Sr₄IrSn intermetallic (C2/c, No. 15) by r2SCAN meta-GGA → average Sr Bader charge 1.16 e, average Ir Bader charge -2.16 e, average Sn Bader charge -2.47 e
tetragonal ZrSiS(001) on a hexagonal AlN(101̄0) substrate by r²SCAN+rVV10 → minimum atom–atom distance between film and substrate 2.41 Å, dipole potential step across the interface -0.108 eV
La₂Th₃ intermetallic (R3̄m, No. 166) by r²SCAN+rVV10 → E_form 0.01 eV atom⁻¹
MgTaOsAl (F-43m), 189Os Mössbauer spectrum by r2SCAN meta-GGA → Os IS (vs. 189Ir source) -0.69 mm/s, quadrupole coupling eQV_zz at the Os site 0.00 mm/s
InGaSbAs (P3m1) by r2SCAN meta-GGA → lowest ω_opt(Γ) (< 0 if imaginary) 26.65 cm^-1
GaAs0.4375Sb0.5625/In0.8125Al0.1875As0.4375P0.5625 on InAs0.4375P0.5625(110) by HSE06 with spin–orbit coupling → conduction band offset ΔEc (positive if lower in GaAs₀.₄₃₇₅Sb₀.₅₆₂₅) -0.108 eV, valence band offset ΔEv (positive if lower in In₀.₈₁₂₅Al₀.₁₈₇₅As₀.₄₃₇₅P₀.₅₆₂₅) 0.723 eV, calculated band gap of GaAs₀.₄₃₇₅Sb₀.₅₆₂₅ 0.487 eV, calculated band gap of In₀.₈₁₂₅Al₀.₁₈₇₅As₀.₄₃₇₅P₀.₅₆₂₅ 1.101 eV
MnCoSi (manganese cobalt silicide) (P6̄2m, No. 189) by r2SCAN meta-GGA → interband imaginary permittivity ε″ at 0.5 eV 19, interband imaginary permittivity ε″ at 0.75 eV 18, interband imaginary permittivity ε″ at 1 eV 21, interband imaginary permittivity ε″ at 1.25 eV 28, interband imaginary permittivity ε″ at 1.5 eV 23, interband imaginary permittivity ε″ at 2 eV 25
La₄ZnAl₃ intermetallic (P4/mmm, No. 123) by r2SCAN meta-GGA → DOS at the Fermi level 0.70 per eV per atom
RbNa2TmF6 (R3), Ba on Rb's site, in the growth that favours it most by r²SCAN with HSE06 band edges (remark: further charges may be stable) → defect formation enthalpy with the Fermi energy at midgap -2.61 eV
ThRh₂Si₂ (thorium rhodium silicide) (I4/mmm, No. 139) by r2SCAN meta-GGA → ωp 4.14 eV, square root of the mean-square Fermi velocity 4.51 ×10⁵ m/s, ρλ 14.2 ×10⁻¹⁶ Ω m², minimum plasma energy ħω_p 3.58 eV, ωp,max 5.07 eV, resistivity–mean free path product along the best axis 10.6 ×10⁻¹⁶ Ω m²
BeGeN₂ (Pna2₁, No. 33), temp. 600 K by r2SCAN meta-GGA → phononic part of the thermal conductivity for heat flow along the crystallographic a axis 24 W/m·K, κL,b 25 W/m·K, lattice thermal conductivity along the c axis 24 W/m·K
BiRh3S6 (C2/m) by r²SCAN+rVV10 → mass per unit volume 6.45 g/cm3, E_compound − E_competing phases 32 meV/atom, cohesive energy Ec 4.41 eV atom⁻¹, DOS at EF 0.05 per eV per atom
PtSi₃P₂ (P1, No. 1) by r2SCAN meta-GGA → calculated E_gap 0.71 eV
AlPSe4 (P-42c) by r²SCAN+rVV10 → u_rms,∥c(Al, 298 K) 0.156 Å, rms vibrational amplitude of aluminum in a direction perpendicular to c at 298 K 0.134 Å, u_rms,∥c(P, 298 K) 0.135 Å, rms vibrational amplitude of phosphorus in a direction perpendicular to c at 298 K 0.122 Å, u_rms,∥c(Se, 298 K) 0.163 Å, rms vibrational amplitude of selenium in a direction perpendicular to c at 298 K 0.144 Å
MgRhIn (P42/mmc) by r2SCAN meta-GGA → second-order elastic constant C11 174 GPa, second-order elastic constant C12 46.1 GPa, second-order elastic constant C13 51.7 GPa, second-order elastic constant C33 226 GPa, second-order elastic constant C44 46.2 GPa, second-order elastic constant C66 29.9 GPa
Ca₂PbMgTe₄ (calcium lead magnesium telluride) (P2/m, No. 10) by r²SCAN shifted to the HSE06 gap with spin–orbit coupling → index of refraction at 3° to the a-axis for a wavelength of 589 nm 3.34, 589 nm index of refraction with vibration direction nearly normal to (001) 3.52, refractive index n along [010] at λ = 589 nm 3.70
C₂₀H₂₀I₃N₄O₂Re (P1̄, No. 2) by r²SCAN+rVV10 → E_form -0.12 eV atom⁻¹
amorphous As10Ge9In8Te73 by r²SCAN+rVV10 (remark: a learned potential made the glass; this method failed its lab check; its conductivities tend to be low) → κAF(100 K) 0.123 W/m·K, κAF(150 K) 0.127 W/m·K, κAF(200 K) 0.128 W/m·K, κAF(250 K) 0.129 W/m·K, κAF(400 K) 0.130 W/m·K, κAF(500 K) 0.130 W/m·K
Cd₃HgSe₄ (cadmium mercury selenide) (I4̄2m, No. 121) by DFT-LDA → lowest ω_opt(Γ) (< 0 if imaginary) 32.06 cm^-1
Sc₂CuZn₃ intermetallic (Pmm2, No. 25) by r2SCAN meta-GGA → product of resistivity and electron mean free path along the least favourable axis 20.3 ×10⁻¹⁶ Ω m²
Ta₃Nb₄Co₆ intermetallic (R3̄m, No. 166) by r2SCAN meta-GGA → DOS within ~0.4 eV of EF 0.974 states/eV per atom
C22H32Na2O16 (P-1) by r²SCAN+rVV10 shifted to the HSE06 gap → RI at 589 nm (42° from the c axis) 1.59, RI at 589 nm (49° from the c axis) 1.71, refractive index at 589 nm for light polarized at 27° to b 1.80
Zr₆CO (P3̄1c, No. 163) by r2SCAN meta-GGA → atomic volume 18.6 Å^3/atom
MnPt5 (P4/mmm), gap: HSE06, wavelength: 248, period: 100, width: 30, height: 150 by r²SCAN, with independent particles → n_film(248 nm) 1.16, imaginary refractive index k of the film at 248 nm 2.29